Calculated properties

Pd6Zn2Si (P-62m) by r²SCAN => nearest neighbours (Pd–Si) 2.38 Å, nearest neighbours (Pd–Zn) 2.64 Å
tetragonal YScMg14 (P4/mmm, No. 123) by r²SCAN => volume 23.2 Å³ per atom
monoclinic SiS2 (P21/c, No. 14), at 300 K by r2SCAN+rVV10 => cubic forces at classical thermal displacements percent of harmonic 15, four phonon percent of heat carrying phonons scattering 10, tunnelling percent of conductivity 2
orthorhombic SrO2 (Pna21, No. 33) by CAM-B3LYP => highest zone-centre vibration of the computed cell 945.1 cm⁻¹
rhombohedral La6CoPdPt2 (R3, No. 146) by r²SCAN => permittivity at 633 nm (ε1) -3.5, permittivity at 633 nm (ε2) 17
cubic CuTi2Te4 (Fd-3m, No. 227) by r2SCAN + spin-orbit coupling => spin magnetisation 0.07 T
orthorhombic Ca2Ag3 (Immm, No. 71) by PBEsol => lowest optical phonon at the zone centre (negative if imaginary) 48.51 cm⁻¹, electron-phonon coupling constant λ 0.247, electrons' mean free path at 300 K 13.19 nm
Sn-Al-In-O glass (cation ratio Sn:Al:In = 56:39:5) by r2SCAN+rVV10 (remark: a learned potential made the glass; this method failed its lab check; its conductivities tend to be low) => Allen-Feldman thermal conductivity (100 K) 0.411 W/(m K), Allen-Feldman thermal conductivity (150 K) 0.581 W/(m K), Allen-Feldman thermal conductivity (200 K) 0.708 W/(m K), Allen-Feldman thermal conductivity (250 K) 0.801 W/(m K), Allen-Feldman thermal conductivity (400 K) 0.954 W/(m K), Allen-Feldman thermal conductivity (500 K) 1.00 W/(m K)